Calculated properties

Within PET-OMAD-S (machine-learned potential), Tl3NbS4 [I-43m] is found to have a volume of the conventional unit cell of 435.4 Å³ and a number of formula units Z of 2. Within r2SCAN+rVV10, BaMo6Te3S3 [P-6] is found to have a unit cell volume (13 atoms) of 322.4 Å³. Within MACE-MPA-0 (machine-learned potential), Ag2CdSiSe3Te [Cm] is found to have a cell volume (Z = 2) of 449.1 Å³. Within hybrid DFT (HSE06), SrMgO2 [P63/mmc] is found to have a conventional cell volume (Z = 2) of 102.2 Å³ and a volume per atom of 12.78 Å³. Ba4Zr3O10 [I4/mmm] was studied in rigid-ion Morse (force field), where its volume of the unit cell (Z = 2) equals 534.4 Å³. Within DFT-PBEsol, Sr3VO4 [P2/c] is found to have a unit cell volume (16 atoms) of 232.3 Å³ and a volume per atom of 14.52 Å³. Sb3O3(BO3) [R3] was studied in r2SCAN+rVV10, where its volume of the conventional unit cell (hexagonal axes) equals 490.8 Å³ and its number of atoms in the cell equals 30. Within DFT (r2SCAN), Zr2NbC3 [I4/mmm] is found to have a volume of the unit cell of 148.9 Å³ and a number of atoms in the cell of 12.